Calculated properties

With PBEsol, we obtain for N at an interstitial site (N<sub>i</sub>) in Ti<sub>2</sub>SiC MAX phase a partial atomic volume of a single added N atom of 5.4 Å3 and a change in the cell's net magnetic moment due to a single nitrogen interstitial of 0.00 μ_B.